[DD-RSH-CAM] SmLiSe₂ (R3̄m) (remark: 4f levels left out): calculated band gap = 2.4 eV
[r2SCAN] CaCuGa (Imm2): density = 4.93 g/cm³, energy above competing phases = -5 meV/atom, cohesive energy = 3.33 eV/atom, states at Fermi level = 0.40 per eV per atom